{"compound": "CrVS4", "space_group": "C2", "method": "r2SCAN+rVV10", "quadrupole coupling size (V) [MHz]": 4.34, "highest NQR line (V) [MHz]": 0.886}
{"compound": "Zn6IrZr2", "space_group": "P-3m1, no. 164", "method": "DFT (r2SCAN)", "quadrupole coupling size (Zn) [MHz]": 8.68, "highest NQR line (Zn) [MHz]": 2.59}
{"compound": "Ba4GeP", "space_group": "I4_1/amd, no. 141", "method": "DFT (r2SCAN)", "quadrupole coupling size (Ge) [MHz]": 1.63, "highest NQR line (Ge) [MHz]": 0.272, "field gradient Vzz (P) [×10²¹ V/m²]": -0.11, "field gradient's asymmetry (P)": 0.00}
{"compound": "Ir3RuCo", "space_group": "C2/m, no. 12", "method": "DFT (r2SCAN)", "quadrupole coupling size (Ru) [MHz]": 8.70}
{"compound": "BiBaSbO6", "space_group": "P-31c, no. 163", "method": "DFT (r2SCAN)", "quadrupole coupling size (Bi) [MHz]": 122, "highest NQR line (Bi) [MHz]": 20.3, "field gradient Vzz (Sb) [×10²¹ V/m²]": 2.45, "field gradient's asymmetry (Sb)": 0.00, "quadrupole coupling size (Sb) [MHz]": 32.2, "highest NQR line (Sb) [MHz]": 9.66}
{"compound": "La4GeAs2", "space_group": "I-42d, no. 122", "method": "r2SCAN+rVV10", "quadrupole coupling size (Ge) [MHz]": 12.2, "highest NQR line (Ge) [MHz]": 2.03, "field gradient Vzz (As) [×10²¹ V/m²]": 5.58, "field gradient's asymmetry (As)": 0.22, "quadrupole coupling size (As) [MHz]": 41.9, "highest NQR line (As) [MHz]": 21.1}
{"compound": "AlSc2Ge2", "space_group": "P4/mbm, no. 127", "method": "DFT (r2SCAN)", "quadrupole coupling size (Al) [MHz]": 2.42, "highest NQR line (Al) [MHz]": 0.726, "field gradient Vzz (Ge) [×10²¹ V/m²]": -9.28, "field gradient's asymmetry (Ge)": 0.59, "quadrupole coupling size (Ge) [MHz]": 44.0, "highest NQR line (Ge) [MHz]": 7.11}
{"compound": "CoLa2GeO6", "space_group": "P2_1/c, no. 14", "method": "r2SCAN+U", "quadrupole coupling size (Co) [MHz]": 104, "highest NQR line (Co) [MHz]": 22.2, "field gradient Vzz (Ge) [×10²¹ V/m²]": -0.58, "field gradient's asymmetry (Ge)": 0.35, "quadrupole coupling size (Ge) [MHz]": 2.75, "highest NQR line (Ge) [MHz]": 0.454}
{"compound": "Sn3InBa", "space_group": "Cmcm, no. 63", "method": "DFT (r2SCAN)", "quadrupole coupling size (In) [MHz]": 65.8, "highest NQR line (In) [MHz]": 11.0}
{"compound": "Ga4Cu3La2Ge", "space_group": "P-4m2, no. 115", "method": "DFT (r2SCAN)", "quadrupole coupling size (Ge) [MHz]": 38.0, "highest NQR line (Ge) [MHz]": 6.34}
{"compound": "PdIrCaSi2", "space_group": "I-4m2, no. 119", "method": "DFT (r2SCAN)", "quadrupole coupling size (Pd) [MHz]": 28.9, "highest NQR line (Pd) [MHz]": 8.66, "field gradient's asymmetry (Si)": 0.43}
{"compound": "GaCoLa2Sb", "space_group": "P4/mmm, no. 123", "method": "r2SCAN+rVV10", "quadrupole coupling size (Co) [MHz]": 152, "highest NQR line (Co) [MHz]": 32.5, "field gradient Vzz (Ga) [×10²¹ V/m²]": -26.1, "field gradient's asymmetry (Ga)": 0.00, "quadrupole coupling size (Ga) [MHz]": 108, "highest NQR line (Ga) [MHz]": 54.0}